Calculated properties

chalcopyrite SnMnAs$_2$ was studied in r2SCAN, where its magnetic moment equals 0.00 μB/formula unit. Within r2SCAN, Cs2Zr3Te6 (C2/m) is found to have a magnetic moment of 0.00 μB per formula unit. Within r2SCAN, Ra3Yb4O9 (R32) is found to have a net moment per formula unit of 4.0 μB. NiVTe2 (Pmna) was studied in r2SCAN, where its magnetic moment equals 0.00 μB per formula unit. Within r²SCAN+rVV10, Cr2UO6 (Fddd) is found to have a total spin moment of 0.00 μB per formula unit. MgB$_2$C$_2$ (Pmma, no. 51) was studied in r2SCAN, where its total magnetic moment equals 0.00 μB per formula unit. Within PBEsol, NiSiO$_3$ (R3c, no. 161) (remark: another spin order may be lower) is found to have a total magnetic moment of 2.0 μB per formula unit. Within r2SCAN, β-MnNi is found to have a total spin moment per formula unit of 4.84 μB. Rh$_{24}$SiB$_{23}$ (P-3m1, no. 164) was studied in r2SCAN, where its magnetic moment equals 0.00 μB/formula unit. the scandium indium hafnium nitride Sc$_2$InHf$_2$N$_3$ (P6$_3$/mmc, no. 194) was studied in r2SCAN, where its magnetic moment per formula unit equals 0.00 μB. the manganese chromium cobalt germanide MnCr$_2$Co$_6$Ge$_3$ (C2/m, no. 12) was studied in PBEsol (remark: another spin order may be lower), where its total spin moment per formula unit equals 13.00 μB. the barium tungsten molybdenum oxide Ba$_{24}$W$_7$MoO$_{48}$ (Fm-3m, no. 225) was studied in HSE06, where its total magnetic moment equals 0.00 μB/formula unit. Hf$_3$Co$_{34}$Ga$_{33}$ intermetallic (P4/m, no. 83) was studied in r2SCAN (remark: the magnetic order is undecided), where its net magnetic moment equals 0.00 μB/formula unit. Within PBE+U, the sodium nickel vanadium oxide Na$_2$NiVO$_4$ (Imma, no. 74) (remark: another spin order may be lower) is found to have a net magnetic moment per f.u. of 3.00 μ_B. Within revPBE, the europium boride EuB$_6$ (Pm-3m, no. 221) is found to have a net magnetic moment of 6.83 μB per formula unit. the hafnium vanadium nitride Hf$_2$VN$_3$ (I4/mmm, no. 139) was studied in PBEsol (remark: another spin order may be lower), where its net magnetic moment equals 0.87 μB per formula unit.